crystal, symmetry, method, result
Mg2Ag7Al2, Imm2, DFT-r2SCAN, Ag 4d partial density of states at the Fermi level per eV per Ag atom 0.029; Al 3p partial density of states at the Fermi level per eV per Al atom 0.33
trigonal Y₉In₃C₂, "P-3m1, No. 164", DFT-r2SCAN, Y 4d partial density of states at the Fermi level per eV per Y atom 0.71; In 5s partial density of states at the Fermi level per eV per In atom 0.001; In 5p partial density of states at the Fermi level per eV per In atom 0.029; C 2p partial density of states at the Fermi level per eV per C atom 0.019
rhombohedral Ti₂Ir₃Al₂, "R-3m, No. 166", DFT-r2SCAN, Ti 3d partial density of states at the Fermi level per eV per Ti atom 0.60; Ir 5d partial density of states at the Fermi level per eV per Ir atom 0.19; Al 3p partial density of states at the Fermi level per eV per Al atom 0.28
monoclinic NaLi₃U₂Se₆, "C2/m, No. 12", DFT-r2SCAN, U 6d partial density of states at the Fermi level per eV per U atom 0.12; U 5f partial density of states at the Fermi level per eV per U atom 1.71; Se 4p partial density of states at the Fermi level per eV per Se atom 0.049
TiNi2ZnAl4, I4/mmm, DFT-r2SCAN, Ti 3d partial density of states at the Fermi level per eV per Ti atom 1.63; Ni 3d partial density of states at the Fermi level per eV per Ni atom 0.50; Zn 3d partial density of states at the Fermi level per eV per Zn atom 0.020; Al 3p partial density of states at the Fermi level per eV per Al atom 0.21
rhombohedral ZrAl₈C₇, "R-3m, No. 166", DFT-r2SCAN, Zr 4d partial density of states at the Fermi level per eV per Zr atom 0.098; Al 3p partial density of states at the Fermi level per eV per Al atom 0.005; C 2p partial density of states at the Fermi level per eV per C atom 0.11
monoclinic Ca₈RhAu₂, "C2/m, No. 12", DFT-r2SCAN, Ca 3d partial density of states at the Fermi level per eV per Ca atom 0.55; Rh 4d partial density of states at the Fermi level per eV per Rh atom 0.14; Au 5d partial density of states at the Fermi level per eV per Au atom 0.031
monoclinic K₆Au₂HgO, "C2/m, No. 12", DFT-r2SCAN, Au 5d partial density of states at the Fermi level per eV per Au atom 0.016; Hg 5d partial density of states at the Fermi level per eV per Hg atom 0.005; O 2p partial density of states at the Fermi level per eV per O atom 0.14
In2Sn2Bi, I4/mmm, r2SCAN+rVV10, In 5s partial density of states at the Fermi level per eV per In atom 0.13; In 5p partial density of states at the Fermi level per eV per In atom 0.24; Sn 5s partial density of states at the Fermi level per eV per Sn atom 0.090; Sn 5p partial density of states at the Fermi level per eV per Sn atom 0.37; Bi 6s partial density of states at the Fermi level per eV per Bi atom 0.046; Bi 6p partial density of states at the Fermi level per eV per Bi atom 0.49
triclinic RhGe₁₃Si₁₇P, "P1, No. 1", DFT-r2SCAN, Rh 4d partial density of states at the Fermi level per eV per Rh atom 0.13; Ge 4s partial density of states at the Fermi level per eV per Ge atom 0.005; Ge 4p partial density of states at the Fermi level per eV per Ge atom 0.013; Si 3p partial density of states at the Fermi level per eV per Si atom 0.013; P 3p partial density of states at the Fermi level per eV per P atom 0.029
orthorhombic LaCoAl₃, "Pnma, No. 62", DFT-r2SCAN, La 5d partial density of states at the Fermi level per eV per La atom 0.71; La 4f partial density of states at the Fermi level per eV per La atom 0.094; Co 3d partial density of states at the Fermi level per eV per Co atom 0.84; Al 3p partial density of states at the Fermi level per eV per Al atom 0.29
orthorhombic Ti₂Al, "Cmcm, No. 63", DFT-r2SCAN, Ti 3d partial density of states at the Fermi level per eV per Ti atom 0.75; Al 3p partial density of states at the Fermi level per eV per Al atom 0.15
orthorhombic HoCo₂In, "Pmma, No. 51", DFT-r2SCAN, Ho 5d partial density of states at the Fermi level per eV per Ho atom 0.52; Co 3d partial density of states at the Fermi level per eV per Co atom 0.61; In 5s partial density of states at the Fermi level per eV per In atom 0.021; In 5p partial density of states at the Fermi level per eV per In atom 0.22
Mo2Si, I4/mcm, DFT-r2SCAN, Mo 4d partial density of states at the Fermi level per eV per Mo atom 0.96; Si 3p partial density of states at the Fermi level per eV per Si atom 0.11
monoclinic Nb₂FeP, "P2₁/m, No. 11", DFT-r2SCAN, Nb 4d partial density of states at the Fermi level per eV per Nb atom 0.43; Fe 3d partial density of states at the Fermi level per eV per Fe atom 0.67; P 3p partial density of states at the Fermi level per eV per P atom 0.12
hexagonal Ni₄Sb₃As, "P-6m2, No. 187", DFT-r2SCAN, Ni 3d partial density of states at the Fermi level per eV per Ni atom 0.48; Sb 5s partial density of states at the Fermi level per eV per Sb atom 0.076; Sb 5p partial density of states at the Fermi level per eV per Sb atom 0.31; As 4s partial density of states at the Fermi level per eV per As atom 0.072; As 4p partial density of states at the Fermi level per eV per As atom 0.38
monoclinic Ba₂InGe₃, "Cm, No. 8", DFT-r2SCAN, Ba 5d partial density of states at the Fermi level per eV per Ba atom 0.49; In 5s partial density of states at the Fermi level per eV per In atom 0.061; In 5p partial density of states at the Fermi level per eV per In atom 0.47; Ge 4s partial density of states at the Fermi level per eV per Ge atom 0.028; Ge 4p partial density of states at the Fermi level per eV per Ge atom 0.25
orthorhombic SrPt₅Si₃, "Cmcm, No. 63", DFT-r2SCAN, Sr 4d partial density of states at the Fermi level per eV per Sr atom 0.27; Pt 5d partial density of states at the Fermi level per eV per Pt atom 0.26; Si 3p partial density of states at the Fermi level per eV per Si atom 0.30
Sr3Zn11, Immm, DFT-r2SCAN, Sr 4d partial density of states at the Fermi level per eV per Sr atom 0.65; Zn 3d partial density of states at the Fermi level per eV per Zn atom 0.006
tetragonal MgCu₄P₃, "P4/mmm, No. 123", DFT-r2SCAN, Cu 3d partial density of states at the Fermi level per eV per Cu atom 0.11; P 3p partial density of states at the Fermi level per eV per P atom 0.30
orthorhombic Sc₃Mg₂In₃, "Immm, No. 71", DFT-r2SCAN, Sc 3d partial density of states at the Fermi level per eV per Sc atom 0.88; In 5s partial density of states at the Fermi level per eV per In atom 0.038; In 5p partial density of states at the Fermi level per eV per In atom 0.26
CaPd2In5, Immm, DFT-r2SCAN, Ca 3d partial density of states at the Fermi level per eV per Ca atom 0.23; Pd 4d partial density of states at the Fermi level per eV per Pd atom 0.16; In 5s partial density of states at the Fermi level per eV per In atom 0.054; In 5p partial density of states at the Fermi level per eV per In atom 0.29
triclinic V₃WAl, "P-1, No. 2", DFT-r2SCAN, V 3d partial density of states at the Fermi level per eV per V atom 0.99; W 5d partial density of states at the Fermi level per eV per W atom 0.40; Al 3p partial density of states at the Fermi level per eV per Al atom 0.24
TaRhCu, Imm2, DFT-r2SCAN, Ta 5d partial density of states at the Fermi level per eV per Ta atom 0.88; Rh 4d partial density of states at the Fermi level per eV per Rh atom 0.49; Cu 3d partial density of states at the Fermi level per eV per Cu atom 0.11